HSE06+D3 predicts that CrSnAs2 (space group I2_12_12_1, orthorhombic) (remark: the magnetic order is undecided) has a net magnetic moment per f.u. of 4.0 μ_B.
DFT (r2SCAN) gives Sc2CBr (space group P6_3/mmc, hexagonal) a net magnetic moment per f.u. of 0.00 μ_B.